Computed values

Calculations on ZnCrF₇ (No. 74) with r2SCAN+U yield a D_calc of 3.35 g/cm³ and a decomposition energy (negative if stable) of 11 meV per atom. With DFT-r2SCAN, we obtain for Be₁₁C₄N₂ (No. 12) a D_calc of 2.33 g/cm³, a decomposition energy (negative if stable) of 43 meV per atom and a cohesive energy of 5.33 eV/atom.